First-principles data

## FeNi₂O₆Ta (space group R3, no. 146)
r²SCAN+U results
phonon entropy at 50 K: 8 J/(mol K)
phonon entropy at 100 K: 38 J/(mol K)
phonon entropy at 200 K: 115 J/(mol K)
phonon entropy at 298 K: 183 J/(mol K)
phonon entropy at 600 K: 334 J/(mol K)
phonon entropy at 1000 K: 455 J/(mol K)